compound; space group; theory; result
F6NiZr; #148; r2SCAN+U; calculated least direct gap 5.45 eV
Bi2ILaO4; #123; DFT-HSE06; calculated least direct gap 2.49 eV
orthorhombic barium bromide; #62; DFT-HSE06; calculated least direct gap 5.35 eV
Cu3I3PtTe2; #164; DFT-HSE06; calculated least direct gap 1.18 eV
BaRa4S5; #194; DFT-HSE06; calculated least direct gap 3.22 eV
sulvanite-type copper tantalum telluride; -; DFT-HSE06; calculated least direct gap 2.26 eV
S7SeV4; #186; DFT-HSE06; calculated least direct gap 0.98 eV
Br4Cl5P; #1; r2SCAN+rVV10; calculated least direct gap 2.32 eV
In2SSe; #160; DFT-HSE06; "calculated least direct gap 1.79 eV; density 4.62 g/cm³; energy above competing phases 7 meV/atom"
BaMgS4Si; #40; DFT-HSE06; calculated least direct gap 4.76 eV
RbLuBr4; Cmc21; DFT-PBE; calculated least direct gap 3.99 eV
lithium tetraiodogallate; #14; HSE06+D3; "calculated least direct gap 3.41 eV; density 4.79 g/cm³; energy above competing phases -25 meV/atom"